DFT results

| Crystal | Symmetry | Method | Result |
|---|---|---|---|
| PbCd2SnSe4 | C2 | PET-OMAD-S (machine-learned potential) | cell volume 790.7 Å³; number of formula units Z 4; volume per atom 24.71 Å³ |
| Ti2SiGe3 | Cm | PBE | unit cell volume 216.7 Å³; number of atoms in the cell 12 |
| Mg3O2S | P3 | r2SCAN+rVV10 | unit cell volume 879.8 Å³; number of atoms in the cell 72 |
| SrCaSn4O10 | P1 | MACE-MPA-0 (machine-learned potential) | conventional cell volume 223.7 Å³; number of formula units Z 1 |
| Mo3Ti | Pm-3n | PET-OMat-S (machine-learned potential) | unit cell volume (Z = 2) 128.2 Å³ |
| InGaSe2 | P3m1 | rev-vdW-DF2 | unit cell volume 218.4 Å³; number of formula units Z 2; volume per atom 27.29 Å³ |
| Sr2IrPd3As4 | P-4m2 | r2SCAN | unit cell volume (Z = 1) 197.2 Å³ |
| YSc3CNS2 | C2/m | r2SCAN+D3(BJ) | cell volume V (Z = 4) 496.3 Å³ |
| K6Na14MgTl18 | Pm-3 | r2SCAN | volume of the unit cell 1193 Å³; number of atoms in the cell 39 |
| CsRb3Gd4Se8 | R-3m | HSE12 | conventional cell volume (hexagonal axes) 1535 Å³; number of formula units Z 3; volume per atom 31.98 Å³ |
| cristobalite-like boron phosphate | - | rev-vdW-DF2 | cell volume V (Z = 2) 125.9 Å³ |
| Heusler TiNi2In | - | r2SCAN+rVV10 | cell volume V 220.9 Å³; number of formula units Z 4 |
| delafossite AgAlO2 | R-3m | LDA | cell volume (hexagonal axes) 127.7 Å³; number of atoms in the cell 12; volume per atom 10.65 Å³ |
| Na6Nb3SbO4(PO4)6 | P1 | BEEF-vdW | unit cell volume (Z = 1) 585.2 Å³ |
| CsMgScSe2S | P2_1/m | r2SCAN+rVV10 | unit cell volume (Z = 2) 345.5 Å³ |
| Cd5Mg3S7Te | Cm | MACE-MPA-0 (machine-learned potential) | unit cell volume 841.4 Å³; number of formula units Z 2; volume per atom 26.29 Å³ |